DFT results

Rb2PtC2 (11-20)/hexagonal MoTe2 (0001) heterojunction by r2SCAN+rVV10 with HSE06 band edges -> valence offset (film less substrate) 0.875 eV, conduction offset (film less substrate) 1.15 eV
NbSrO3 (#186), at 15 GPa by HSE06 hybrid DFT (remark: doubtful) -> calculated band gap 1.13 eV
Y3SbO7 (#63), CB electrons by HSE06 with spin–orbit coupling -> Seebeck coefficient at 600 K (doping 1e+18 per cm³) -506 μV/K, Seebeck coefficient at 600 K (doping 1e+19 per cm³) -311 μV/K, Seebeck coefficient at 600 K (doping 1e+20 per cm³) -135 μV/K
Chevrel phase Mo6ErS8 by r2SCAN meta-GGA -> wavelength (dip in reflectance) 460 nm, reflectance (dip in reflectance) 39 %
a-Si39.4Ca2.5O11.6N46.5 by r2SCAN+rVV10 (remark: a learned potential made the glass) -> Cahill-Pohl minimum thermal conductivity at 300 K 1.5 W/(m K), Cahill-Pohl minimum thermal conductivity at high temperature 2.2 W/(m K), longitudinal speed of sound 9.29 km/s, transverse speed of sound 5.39 km/s
Mg7Ba2 (#166) by r2SCAN meta-GGA -> states at the Fermi level per eV per atom of its element (Ba 5d) 1.30
Na2CoO2 (R-3m) by SevenNet-0 (machine-learned potential) -> lowest optical phonon at the zone centre (negative if imaginary) 104.5 cm⁻¹
TiSi2-type titanium digermanide, magnesium dissolved at low concentration by r2SCAN meta-GGA (remark: it replaces Ge) -> heat of solution at saturation 1.10 eV, change of volume 5.6 Å³ per solute atom
Pb2S3 (R-3m) by r2SCAN meta-GGA -> width of the clear window above the lowest plasmon 0.00 eV, width of the hyperbolic range of photon energy 0.00 eV, chroma C* 45, lightness L* 80, redness a* -6, yellowness b* 45
orthorhombic ruthenium sesquisilicide, In_Si, on the 8d position, fractional coordinates 0.13, 0.4, 0.4 by r2SCAN with HSE06 band edges -> transition level above valence band (0/-1) 0.00 eV, transition level below conduction band (0/-1) 1.09 eV
ZnPdLaGe2 (#119) by r2SCAN meta-GGA -> states at the Fermi level per eV per atom of its element (La 5d) 0.39, states at the Fermi level per eV per atom of its element (La 4f) 0.066, states at the Fermi level per eV per atom of its element (Pd 4d) 0.17, states at the Fermi level per eV per atom of its element (Zn 3d) 0.009, states at the Fermi level per eV per atom of its element (Ge 4s) 0.018, states at the Fermi level per eV per atom of its element (Ge 4p) 0.21
Cr2SbS2 (#11) by r2SCAN meta-GGA -> bulk modulus 41 GPa